{"formula": "CsRbBeCl4", "sg": "P2_1/m, monoclinic", "xc": "r²SCAN+rVV10", "V/N [Å³/atom]": 28}
{"formula": "La2MnAlO6", "sg": "P4/mmm, tetragonal", "xc": "r²SCAN", "V/N [Å³/atom]": 11}